DFT results

PET-MAD-S 1.6 (machine-learned potential) run on Cd3HgSeTe3 [R3m] finished: unit cell volume (hexagonal axes) = 809.2 Å³, number of formula units Z = 3
PW91 run on ZrGeO4 [#115] finished: volume of the conventional unit cell (6 atoms) = 66.04 Å³